Formula & Space group & Theory & Conventional cell volume (136 atoms) [Å³] \\
\hline
Sn$_{12}$Ge$_{4}$Si & Fd$\bar{3}$m & r²SCAN & 4861 \\